Simulation summary

| Crystal | Symmetry | Case | Functional | Charge-state transition level (0/-) referenced to the VBM [eV] | Charge-state transition level (0/-) under the CBM [eV] |
|---|---|---|---|---|---|
| orthorhombic BaSc₂Te₄ | Pnma, orthorhombic | Te-site N, 4c lattice site at (0.09, 0.25, 0.57) in reduced coordinates | DFT-HSE06 | 0.02 | 1.02 |